DFT results

[r2SCAN+rVV10] amorphous As–Sb–Te (30 at.% As, 20 at.% Sb and 50 at.% Te) (remark: a learned potential made the glass): density = 5.631 g/cm³, Young's modulus = 22.904 GPa, mean coordination = 2.650, mean bond length = 2.753 Å, formation energy = 0.064 eV/atom